Crystal; Symmetry; Case; Theory; Isomer shift δ(¹²¹Sb) [mm/s]
Sb(SO4)Cl; P21/m; element: Sb; r2SCAN, calibrated; -7.81
Cs3SbBr6; Fm-3m; -; r2SCAN+rVV10, calibrated; -10.03